Within r2SCAN+rVV10, PdC10N2H10Cl4 [C2/m] is found to have an energy separation ΔE to the next valence band of 0.00 eV.

Within DD-r2SCANH with spin-orbit coupling, cubic CaZrO3 [Pm-3m] is found to have a calculated bandgap energy of 5.9 eV.

Within HSE06, interstitial H in MgNb2O6 [Pbcn] is found to have a zero-phonon line for hole capture in charge state 0 of 4.11 eV, a lattice reorganization energy λ (h⁺ capture, initial q = 0) of 1.03 eV, a mean phonon energy of the q → q + 1 hole-capture transition with q = 0 of 88 meV, a lower bound on the electron–phonon coupling strength (Huang–Rhys S) for hole capture at defect charge 0 of 11.7, a classical energy barrier for hole capture by multiphonon emission at charge 0 of 2.30 eV and a vertical emission energy for radiative hole capture by the 0 state of 3.08 eV.

Within r2SCAN+U, MnV₃(PO₄)₆ [P1, no. 1] is found to have an effective density of states for holes at T = 300 K of 8.8e+20 cm^-3, an E(VB) − E(VB−1) in the spin channel of the valence-band maximum of 0.95 eV and a depth of the opposite-spin valence-band top below the VBM of 0.97 eV.

Within r²SCAN, Ac(CN₂)I [P2₁/m, no. 11] is found to have an electron mass 18° off the a-axis of 0.66 m0, an electron effective mass at 18° from the normal to the ab plane of 1.5 m0 and a b-axis electron effective mass of 4.9 m0.

Within HSE06, the complex formed by an yttrium dopant on a zirconium site and a phosphorus dopant on a silicon site in ZrSiO₄ [I4₁/amd, no. 141] (remark: some electrons of P_Si(-3) may be the host's own) is found to have an association energy (Fermi level at the host's own trapped electron's level, > 0 is attractive) of -0.32 eV.

YScCr2O6 [R3] was studied in r2SCAN+U, where its calculated bandgap energy equals 3.1 eV.

Ba₃SrF₈ [I4/mmm, no. 139] was studied in HSE06, where its calculated bandgap energy equals 8.7 eV.

Interstitial N in Sr2ZnN2 [I4/mmm] (in the growth that favours it most) was studied in r2SCAN with HSE06 band edges, where its midgap formation energy equals 2.58 eV.

P63/mmc Co(10-11) on Pmc21 AlGaN2(010) [wurtzite (10-10)] was studied in r2SCAN+rVV10 (remark: this method failed a lab check: work of separation), where its ideal work of separation (W_sep) equals 2.59 J/m².

Within HSE06, as a correction to r2SCAN, the scheelite-type ThGeO₄(001) surface (against: GaAs) is found to have a surface ionization energy I from DFT-HSE06 of 8.15 eV and a depth of the HSE06 conduction band minimum below the vacuum level of 2.02 eV.

LaRhO₃ [Cmcm, no. 63] was studied in r²SCAN, where its band-gap shift per unit pressure equals 4.2 meV/GPa, its calculated slope of Eg versus the natural logarithm of volume equals -0.81 eV, its calculated logarithmic volume derivative of the minimum direct bandgap equals -0.84 eV and its bulk modulus of elasticity equals 191 GPa.